Calculated properties

Calculations on monoclinic Ce<sub>2</sub>Te<sub>7</sub>O<sub>17</sub>Br<sub>2</sub> (P2/c) with r2SCAN yield a shortest Te–O bond length of 1.86 Å, a shortest Ce–O bond length of 2.15 Å and a shortest Te–Br bond length of 3.32 Å.
With r2SCAN, we obtain for Ta4Fe7Ge6 (Im-3m) a shortest Fe–Ge bond length of 2.40 Å and a shortest Ta–Fe bond length of 2.75 Å.
With r2SCAN, we obtain for tetragonal Ni<sub>2</sub>CuZn (P4/mmm) a shortest Ni–Cu bond length of 2.44 Å and a shortest Ni–Zn bond length of 2.44 Å.
With r2SCAN+U, we obtain for NaMn2AsO6 (R3) a shortest As–O bond length of 1.84 Å, a shortest Mn–O bond length of 1.89 Å and a shortest Na–O bond length of 2.19 Å.
Calculations on Mg3In13 (P4/mmm) with r2SCAN yield a d<sub>NN</sub>(In–In) of 3.25 Å and a shortest Mg–In bond length of 3.25 Å.
With r2SCAN, we obtain for monoclinic La<sub>2</sub>Ag<sub>2</sub>Al<sub>3</sub> (C2/m) a d<sub>NN</sub>(Al–Al) of 2.66 Å, a shortest Ag–Al bond length of 2.72 Å and a shortest La–Ag bond length of 3.19 Å.
With r2SCAN, we obtain for monoclinic Eu<sub>3</sub>VO<sub>5</sub>(OH)<sub>3</sub> (P2<sub>1</sub>/m) a shortest O–H bond length of 0.96 Å, a shortest V–O bond length of 1.68 Å and a shortest Eu–O bond length of 2.33 Å.
With r2SCAN, we obtain for Ba2ZrTcO6 (Fm-3m) a shortest Tc–O bond length of 2.02 Å, a shortest Zr–O bond length of 2.10 Å and a shortest Ba–O bond length of 2.91 Å.
Calculations on tetragonal Mg<sub>2</sub>Ni<sub>5</sub>GaB<sub>2</sub> (P4/mbm) with r2SCAN yield a shortest Ni–B bond length of 2.04 Å, a shortest Mg–B bond length of 2.48 Å and a shortest Ni–Ga bond length of 2.49 Å.
Calculations on hexagonal YZrIr (P-62m) with r2SCAN yield a shortest Zr–Ir bond length of 2.66 Å and a shortest Y–Ir bond length of 2.94 Å.
Calculations on triclinic KHg<sub>2</sub>AuCl<sub>8</sub> (P-1) with r2SCAN+rVV10 yield a shortest Au–Cl bond length of 2.30 Å, a shortest Hg–Cl bond length of 2.31 Å and a shortest K–Cl bond length of 3.00 Å.
With r2SCAN, we obtain for rhombohedral Rb<sub>3</sub>GeF<sub>7</sub> (R-3m) a shortest Ge–F bond length of 1.80 Å and a shortest Rb–F bond length of 2.73 Å.
With r2SCAN, we obtain for orthorhombic La<sub>2</sub>Ir<sub>2</sub>Ag (Immm) a d<sub>NN</sub>(Ir–Ir) of 2.62 Å, a shortest Ir–Ag bond length of 2.82 Å and a shortest La–Ir bond length of 2.96 Å.
With r2SCAN+U, we obtain for triclinic TlMnIn<sub>2</sub>O<sub>6</sub> (P1) a shortest Mn–O bond length of 1.94 Å, a shortest In–O bond length of 2.11 Å and a shortest Tl–O bond length of 2.12 Å.
Calculations on AgNi2Se3 (P-3m1) with r2SCAN yield a shortest Ni–Se bond length of 2.30 Å and a shortest Ag–Ni bond length of 2.71 Å.
Calculations on AgCuHgSnTe4 (I-4) with r2SCAN+rVV10 yield a shortest Cu–Te bond length of 2.55 Å, a shortest Ag–Te bond length of 2.76 Å, a shortest Sn–Te bond length of 2.80 Å and a shortest Hg–Te bond length of 2.84 Å.
Calculations on monoclinic U<sub>4</sub>Pd<sub>11</sub>Ga<sub>20</sub> (C2/m) with r2SCAN yield a shortest Pd–Ga bond length of 2.48 Å and a shortest U–Ga bond length of 2.99 Å.
Calculations on ZrTi5 (C2/c) with r2SCAN yield a d<sub>NN</sub>(Ti–Ti) of 2.67 Å and a shortest Zr–Ti bond length of 2.76 Å.
Calculations on monoclinic RbCdInP<sub>2</sub> (C2/m) with r2SCAN+rVV10 yield a shortest In–P bond length of 2.54 Å, a shortest Cd–P bond length of 2.58 Å and a shortest Rb–P bond length of 3.38 Å.
With r2SCAN+U, we obtain for orthorhombic CaMnO<sub>2</sub> (Pmmn) a shortest Mn–O bond length of 2.20 Å and a shortest Ca–O bond length of 2.33 Å.
With r2SCAN+U, we obtain for monoclinic PuMoF<sub>6</sub> (C2/m) a shortest Mo–F bond length of 2.03 Å and a shortest Pu–F bond length of 2.38 Å.
With r2SCAN, we obtain for LaFeRuP2 (I-4m2) a shortest Fe–P bond length of 2.26 Å, a shortest Ru–P bond length of 2.26 Å and a shortest La–P bond length of 3.21 Å.
Calculations on orthorhombic TiVW<sub>14</sub> (Cmmm) with r2SCAN yield a shortest V–W bond length of 2.72 Å, a d<sub>NN</sub>(W–W) of 2.72 Å and a shortest Ti–W bond length of 2.73 Å.
Calculations on NaY(PO4)F (C2/m) with r2SCAN yield a shortest P–O bond length of 1.53 Å, a shortest Y–F bond length of 2.27 Å and a shortest Na–F bond length of 2.42 Å.